DFT results

| Formula | Space group | Theory | Bulk modulus K [GPa] |
|---|---|---|---|
| AuCs₃Ge₄ | Pmmn | r²SCAN | 18 |